| Crystal | Symmetry | Case | Theory | Remark | Result | experiment |
|---|---|---|---|---|---|---|
| Pb2MnSnBr8 | P2/m | - | r²SCAN+U+rVV10 | - | E above hull 56 meV per atom; density 5.14 g/cm³; formation energy per atom including spin-orbit coupling -0.943 eV per atom | - |
| K2CePuO4 | P2/m | - | r²SCAN+U | - | E above hull 0.0 meV per atom; density 6.18 g/cm³ | - |
| H2MnPCO6 | C2/m | P-site Ge (Ge(P)), 1 in every 4 substituted | r2SCAN meta-GGA | - | theoretical largest gap near EF 2.019 eV; theoretical highest occupied to lowest unoccupied eigenvalue gap 0.000 eV | - |
| SrCaPd2Zn2 | P-3m1 | - | r2SCAN meta-GGA | - | free-carrier plasma energy without interband screening 5.19 eV; minimum unscreened plasma energy over polarizations 3.32 eV; lowest-energy plasmon 6.87 eV; negative of the ratio of the real to the imaginary part of the permittivity at 633 nm 0.79; αs (opaque sample) 36 % | - |
| YCu3Al2 | P6/mmm | - | r2SCAN meta-GGA | - | Drude plasma frequency 5.35 eV; RMS Fermi velocity 6.32 ×10⁵ m/s; ρλ 11.4 ×10⁻¹⁶ Ω m²; minimum unscreened plasma frequency 5.09 eV; maximum plasma energy ħω_p 5.82 eV; electrical resistivity times electron mean free path (ρ·λ) for transport along the best axis 10.4 ×10⁻¹⁶ Ω m² | - |
| KF | P63/mmc | - | r2SCAN meta-GGA | - | density 2.57 g/cm³; energy above the lowest-energy combination of other phases 37 meV per atom; cohesive energy Ec 3.76 eV per atom | KF (Fm-3m): cohesive energy = 3.81 eV per atom; KF (carobbiite, Fm-3m): density = 2.48 g/cm³ |
| chalcopyrite MgSiP2 | I-42d | - | OFR2 | - | ΔEf -0.45 eV per atom | - |
| Ba2Sr3Zn2 | Cmmm | - | r2SCAN meta-GGA | - | principal EFG component Vzz at the Ba site 1.32 ×10²¹ V/m²; quadrupole asymmetry parameter for barium 0.95; absolute value of the nuclear quadrupole coupling constant of barium 7.50 MHz; highest Ba NQR frequency 4.28 MHz; principal EFG component Vzz at the Zn site 0.72 ×10²¹ V/m²; quadrupole asymmetry parameter for zinc 0.22 | - |
| Cd2ZnSe3 | P3m1 | - | Stillinger-Weber (force field) | - | lowest optical phonon frequency at Γ (imaginary shown as negative) 58.17 cm^-1 | - |
| NiIn2GeO6 | R3 | - | r²SCAN+U | - | G 82.3 GPa; tensile modulus 214 GPa; transverse contraction ratio 0.30; density 6.92 g/cm³; inverse volume compressibility 174 GPa; A^U 0.22 | - |
| K6Mg3H4F8 | I-4m2 | - | r2SCAN meta-GGA | - | ΔEf -2.38 eV per atom | - |
| CaB4S7 | Pmn21 | N on S's site, site 4b at 0.24 0.84 0.51, in the growth that favours it most | r²SCAN with HSE06 band edges | further charges may be stable | charge-state +1 formation energy (EF at the VB maximum) 2.85 eV; charge-state 0 formation energy (EF at the VB maximum) 2.65 eV; charge-state -1 formation energy (EF at the VB maximum) 3.23 eV | - |